{"compound": "HfNbSnS6", "space_group": "P312", "method": "DFT-LDA", "near-Fermi-level density of states (DOS, window half-width ≈ 0.2 eV) [states/eV per atom]": 0.238}
{"compound": "MgZrRh", "space_group": "Pnma", "system": "(100)-oriented surface, 11.1 Å film", "method": "DFT-LDA", "near-Fermi-level density of states (DOS, window half-width ≈ 0.2 eV) [states/eV per atom]": 0.650}
{"compound": "Eu2BiSb2", "space_group": "Immm", "system": "at 0.5 GPa", "method": "N12", "near-Fermi-level density of states (DOS, window half-width ≈ 0.2 eV) [states/eV per atom]": 1.054, "spin polarization P close to the Fermi level [%]": 64.87, "largest local spin magnetic moment μ_spin [Bohr magnetons]": 6.611}
{"compound": "ZrAuAl", "space_group": "P63/mmc", "system": "+3% uniaxial strain along [11-20], other dimensions held", "method": "LAK", "near-Fermi-level density of states (DOS, window half-width ≈ 0.2 eV) [states/eV per atom]": 0.731}
{"compound": "ZrPd2Cu", "space_group": "I4/mmm", "method": "DFT-LDA", "near-Fermi-level density of states (DOS, window half-width ≈ 0.2 eV) [states/eV per atom]": 0.393, "mean Fermi velocity ⟨vF⟩ [10⁵ m/s]": 5.142}
{"compound": "Ca2Rh3In", "space_group": "R-3m", "method": "r2SCAN+D3(BJ)", "near-Fermi-level density of states (DOS, window half-width ≈ 0.2 eV) [states/eV per atom]": 0.569}
{"compound": "PtAu3", "space_group": "C2/m", "system": "+1.2% biaxial strain in the (001) plane", "method": "r2SCAN+SOC", "near-Fermi-level density of states (DOS, window half-width ≈ 0.2 eV) [states/eV per atom]": 0.386, "mean Fermi velocity ⟨vF⟩ [10⁵ m/s]": 7.340}
{"compound": "antiperovskite Sc3InN", "space_group": "Pm-3m", "method": "HSE06 hybrid DFT", "near-Fermi-level density of states (DOS, window half-width ≈ 0.2 eV) [states/eV per atom]": 0.392}
{"compound": "CoNi3SiGe", "space_group": "P3m1", "system": "at 9 GPa", "method": "MS2", "near-Fermi-level density of states (DOS, window half-width ≈ 0.2 eV) [states/eV per atom]": 0.538}
{"compound": "Ca2InCuP2", "space_group": "P-6m2", "system": "on the lattice of Ca2AuCuP2", "method": "PBEsol+D3", "near-Fermi-level density of states (DOS, window half-width ≈ 0.2 eV) [states/eV per atom]": 0.459}
{"compound": "Pd5Sn", "space_group": "C2/m", "system": "-1.5% biaxial strain in the (010) plane", "method": "HSE12s", "near-Fermi-level density of states (DOS, window half-width ≈ 0.2 eV) [states/eV per atom]": 0.350, "elastic strain energy [meV per atom]": 3.102, "average of the two in-plane principal stresses (tension taken as positive) [GPa]": -2.464}
{"compound": "Ti5Co4Ag", "space_group": "P4/mmm", "system": "on the lattice of Ti5Co4Cu", "method": "DFT (PBEsol)", "near-Fermi-level density of states (DOS, window half-width ≈ 0.2 eV) [states/eV per atom]": 1.264}
{"compound": "NiCuAl", "space_group": "Imma", "system": "at 6 GPa", "method": "DFT-LDA", "near-Fermi-level density of states (DOS, window half-width ≈ 0.2 eV) [states/eV per atom]": 0.472}
{"compound": "Mg2Y3Ag", "space_group": "P4/mmm", "system": "(110) surface, 10.4 Å film", "method": "HSE06 hybrid DFT", "near-Fermi-level density of states (DOS, window half-width ≈ 0.2 eV) [states/eV per atom]": 0.814}
{"compound": "ZrPtSe2Te2", "space_group": "P3m1", "method": "HSE06+D3(BJ)", "near-Fermi-level density of states (DOS, window half-width ≈ 0.2 eV) [states/eV per atom]": 0.162, "shear modulus (VRH average) [GPa]": 38.65, "E_VRH [GPa]": 93.77, "elastic constant C11 [GPa]": 139.8, "elastic constant C12 [GPa]": 37.14, "elastic constant C13 [GPa]": 25.38}
{"compound": "Pt2Ge3", "space_group": "P-3m1", "method": "WC", "near-Fermi-level density of states (DOS, window half-width ≈ 0.2 eV) [states/eV per atom]": 0.467}
{"compound": "CdZnGe2Bi4", "space_group": "I-4", "system": "-3% biaxial strain in the (001) plane", "method": "rMS-RPBEl", "near-Fermi-level density of states (DOS, window half-width ≈ 0.2 eV) [states/eV per atom]": 0.133}
{"compound": "L12 zirconium trialuminide", "space_group": "Pm-3m", "system": "at 3 GPa", "method": "vdW-DF3-opt1", "near-Fermi-level density of states (DOS, window half-width ≈ 0.2 eV) [states/eV per atom]": 0.449, "mean Fermi velocity ⟨vF⟩ [10⁵ m/s]": 7.191}
{"compound": "Ti2VSn", "space_group": "P4/mmm", "system": "(110)-oriented surface, 11.7 Å film", "method": "HSE03", "near-Fermi-level density of states (DOS, window half-width ≈ 0.2 eV) [states/eV per atom]": 0.799}
{"compound": "TaNb3AsBi3", "space_group": "Pmm2", "method": "LAK", "near-Fermi-level density of states (DOS, window half-width ≈ 0.2 eV) [states/eV per atom]": 0.251}
{"compound": "HfCr2SiC4", "space_group": "P3m1", "method": "r2SCAN+rVV10", "near-Fermi-level density of states (DOS, window half-width ≈ 0.2 eV) [states/eV per atom]": 0.394}
{"compound": "ZrPtZn2", "space_group": "Cmcm", "method": "HISS", "near-Fermi-level density of states (DOS, window half-width ≈ 0.2 eV) [states/eV per atom]": 0.229}
{"compound": "LaCu4In2", "space_group": "I4/mmm", "method": "AM05", "near-Fermi-level density of states (DOS, window half-width ≈ 0.2 eV) [states/eV per atom]": 0.358}
{"compound": "Y2Sc2Se3S", "space_group": "Pm", "system": "-3% biaxial strain in the (001) plane", "method": "r2SCAN+rVV10", "near-Fermi-level density of states (DOS, window half-width ≈ 0.2 eV) [states/eV per atom]": 0.256, "elastic strain energy [meV per atom]": 18.62, "average of the two in-plane principal stresses (tension taken as positive) [GPa]": -4.757}
{"compound": "AgCuAl2", "space_group": "Cmme", "method": "MS1", "near-Fermi-level density of states (DOS, window half-width ≈ 0.2 eV) [states/eV per atom]": 0.286}
{"compound": "Ag3Cl5", "space_group": "C2/m", "method": "r2SCAN meta-GGA", "near-Fermi-level density of states (DOS, window half-width ≈ 0.2 eV) [states/eV per atom]": 0.308}
{"compound": "HfTi2C", "space_group": "Cmmm", "system": "(100)-oriented surface, 9.2 Å film", "method": "r2SCAN+SOC", "near-Fermi-level density of states (DOS, window half-width ≈ 0.2 eV) [states/eV per atom]": 0.970}
{"compound": "Ti2Ni", "space_group": "I4/mmm", "system": "on the lattice of Ti2Pd", "method": "HSE06 hybrid DFT", "near-Fermi-level density of states (DOS, window half-width ≈ 0.2 eV) [states/eV per atom]": 0.620, "mean Fermi velocity ⟨vF⟩ [10⁵ m/s]": 4.552}
{"compound": "ReFe4Co4Ni", "space_group": "P4mm", "method": "DFT (PBEsol)", "remark": "doubtful", "near-Fermi-level density of states (DOS, window half-width ≈ 0.2 eV) [states/eV per atom]": 1.015, "spin polarization P close to the Fermi level [%]": -55.84}
{"compound": "NbZnGa", "space_group": "P4/nmm", "system": "(100) surface, 9.2 Å film", "method": "WC", "near-Fermi-level density of states (DOS, window half-width ≈ 0.2 eV) [states/eV per atom]": 0.584}
{"compound": "Ti2Rh6B", "space_group": "Fm-3m", "system": "(111)-oriented surface, 18.0 Å film", "method": "SCAN+rVV10", "near-Fermi-level density of states (DOS, window half-width ≈ 0.2 eV) [states/eV per atom]": 0.693}
{"compound": "RuFeCoGa", "space_group": "F-43m", "method": "r2SCAN+rVV10", "near-Fermi-level density of states (DOS, window half-width ≈ 0.2 eV) [states/eV per atom]": 0.551, "mean Fermi velocity ⟨vF⟩ [10⁵ m/s]": 3.259, "spin polarization P close to the Fermi level [%]": -35.94, "largest local spin magnetic moment μ_spin [Bohr magnetons]": 3.052}